crystal & symmetry & functional & remark & formation energy [eV/atom] \\
\hline
Ga2Al4N3As3 & Cm & PBEsol & - & -0.49 \\
BaHSBr & P63mc & PBEsol & - & -1.50 \\
Ru3TiB2 & Pm & r2SCAN & - & -0.56 \\
SnNiCo2 & P4/mmm & LDA & doubtful: it relaxed to a cell whose proportions differ from the given one's by over 8% & -0.03 \\